tetragonal Ga<sub>4</sub>Cu<sub>3</sub>IrCa<sub>2</sub> in P-4m2, tetragonal | r2SCAN | absorption cross section per unit volume of a small sphere in water from 400 to 700 nm: 24 μm²/μm³ | absorption cross section per unit volume of a small sphere in water from 700 to 1350 nm: 3.6 μm²/μm³
tetragonal ZnNaP in P4/nmm, tetragonal, V<sub>P</sub> defect, at the chemical potential limit most favorable to the defect | r2SCAN with HSE06 band edges (remark: further charges may be stable) | formation energy ΔE<sub>f</sub> with the Fermi level at the center of the bandgap: 1.61 eV
tetragonal Cu<sub>2</sub>Ni<sub>3</sub>Ti in P4/mmm, tetragonal | r2SCAN+SOC | volume: 12 Å3/atom
orthorhombic Mg<sub>3</sub>SrBaO<sub>5</sub> in Imm2, orthorhombic | SevenNet-0 (machine-learned potential) (remark: doubtful: the cell and its end members may not have kept one structure) | excess enthalpy over a mechanical mixture of Immm Sr<sub>2</sub>Mg<sub>3</sub>O<sub>5</sub> and Immm Ba<sub>2</sub>Mg<sub>3</sub>O<sub>5</sub>: 10.75 meV/atom
monoclinic Al<sub>2</sub>HgBr<sub>8</sub> in C2/m, monoclinic | r2SCAN+rVV10 | ΔE<sub>hull</sub>: 12 meV/atom | cohesive energy (E<sub>coh</sub>): 2.87 eV atom⁻¹ | density: 4.25 g/cc | formation energy with SOC: -1.036 eV atom⁻¹
triclinic AsTeS<sub>2</sub> in P1, triclinic | an optimally tuned hybrid (PBE-based) | optimally tuned α<sub>SR</sub>: 30.4 % | Wannier spread Ω of the orbital used for tuning: 2.90 Å²
trigonal Cu<sub>4</sub>Ca<sub>3</sub>Sb<sub>4</sub> in P-3m1, trigonal | r2SCAN | reflectivity at 450 nm: 39 % | reflectivity at 550 nm: 46 % | reflectivity at 633 nm: 41 % | reflectivity at 650 nm: 39 %
FeCuZn2 in R-3m | r2SCAN | average QTAIM atomic volume of Fe: 12.7 Å^3 | average QTAIM atomic volume of Cu: 12.6 Å^3 | average QTAIM atomic volume of Zn: 12.6 Å^3
Ba6Y2Ti4O17 in P63/mmc | r2SCAN (remark: has imaginary modes; without LO-TO splitting) | maximum zone-center phonon frequency (no LO-TO splitting): 894 1/cm
orthorhombic PtPd<sub>2</sub>Ba<sub>2</sub> in Immm, orthorhombic | r2SCAN | free-carrier plasma frequency: 1.52 eV | rms Fermi velocity ⟨v_F²⟩^(1/2): 3.10 ×10⁵ m/s | resistivity–mean free path product (ρλ): 81.5 ×10⁻¹⁶ Ω m² | smallest principal plasma frequency: 1.38 eV | max. plasma freq.: 1.73 eV | ρλ product along the best axis: 65.7 ×10⁻¹⁶ Ω m²
hexagonal LaHCl<sub>2</sub> in P6<sub>3</sub>/mmc, hexagonal | HSE06 | calculated E<sub>g</sub>: 5.7 eV
tetragonal SnMgAg<sub>2</sub>S<sub>4</sub> in I-42m, tetragonal | r2SCAN | E<sub>form</sub>: -0.7 eV atom⁻¹